DFT results

RuPtGeSi in Pmc2_1 by DFT-r2SCAN -> unit cell volume (8 atoms) 118.5 Å³, volume per atom 14.82 Å³
Re3Cr2 in P4/mmm by mBEEF -> volume of the unit cell 129.7 Å³, number of formula units Z 2
KEuPSe4 in P2_1/m by PBE+D3 -> conventional cell volume 389.9 Å³, number of atoms in the cell 14, volume per atom 27.85 Å³
RbZnScBr6 in P312 by r²SCAN+D3(BJ)+SOC -> conventional cell volume 302.1 Å³, number of formula units Z 1